We ran r2SCAN with HSE06 band edges on the Al2O3–crystalline TiVN2 interface, with 7 interfacial O atoms per nm² (remark: a learned potential made the glass; doubtful) and found that its ΦBp is 2.623 eV. When AuZn2 in Fm-3m is calculated with LDA+SOC, the density of states within about 0.4 eV of the Fermi energy is 0.357 states/eV per atom.